{"compound": "SnAlCu2Se4", "space_group": "I-42m, #121", "method": "r2SCAN", "cell volume (Z = 2) [Å³]": 381.1}
{"compound": "Zn3V", "space_group": "Cmcm, #63", "method": "r²SCAN+D3(BJ)-ATM", "cell volume (16 atoms) [Å³]": 220.3}